Simulation summary

Crystal, Symmetry, Method, Result
HgSbSe2, P3m1, SevenNet-0 (machine-learned potential), volume of the conventional unit cell (Z = 1) 131.7 Å³
Cu3FeSe4, P-43m, r2SCAN meta-GGA, unit cell volume 168.9 Å³; number of formula units Z 1; volume per atom 21.11 Å³
Mg2PtO4, P4322, r2SCAN+rVV10, cell volume (Z = 4) 306.6 Å³; volume per atom 10.95 Å³
Sn3GeO4, Cm, rev-vdW-DF2, volume of the unit cell (32 atoms) 552.3 Å³; volume per atom 17.26 Å³
AgInMnTe2, I-4m2, SevenNet-l3i5 (machine-learned potential), volume of the conventional unit cell 292.6 Å³; number of formula units Z 2
C5SiN8, R-3m, PET-OMat-S (machine-learned potential), "unit cell volume (hexagonal axes, Z = 3) 291.6 Å³"
GaAl2As2P, P3m1, PET-OMAD-S (machine-learned potential), conventional cell volume (6 atoms) 131.9 Å³
In4As2NP, Cm, N12, cell volume V (Z = 2) 379.0 Å³; volume per atom 23.69 Å³
Tl2Ni(H2P2O7)2·2H2O, P-1, r2SCAN+U+rVV10, cell volume V (Z = 1) 349.7 Å³
SrCaPb2S4, Imma, DFT (PBEsol), volume of the conventional unit cell (32 atoms) 810.7 Å³
Ge2TcSi21O48, P1, r2SCAN meta-GGA, unit-cell volume 921.6 Å³; number of atoms in the cell 72
SnBi4Se7, P-3m1, rVV10, unit-cell volume 356.2 Å³; number of formula units Z 1